DFT results

At the HSE06+BSE level, AgAlGeS4 (I-4) (+2% uniaxial strain along [001], other dimensions held) shows an Eb (lowest direct exciton) of 0.459 eV, a power reflection coefficient at 589 nm of 19.58 % and an optical constant n at 589 nm of 2.588.